First-principles data

Compound  Space group  Case  measured  Theory  Electronic heat capacity coefficient γ [mJ/(mol K²)]
Ga2Ti2Hf(100) surface  P4/mbm, No. 127  7.2 Å slab  -  PBEsol+DMFT  16.095
MoZrSe3Te  P3m1, No. 156  -  -  PBEsol+DMFT  4.914
V2C  P-3m1  -  VC0.5 (alloy, orthorhombic, Pbcn): Sommerfeld coefficient = 2.27 mJ/(mol K²)  PBEsol+DMFT  3.117
Al5Cr2V2  Immm, No. 71  (001) biaxial strain, ε∥ = +2%, ε⊥ = 0  -  PBEsol+DMFT  53.595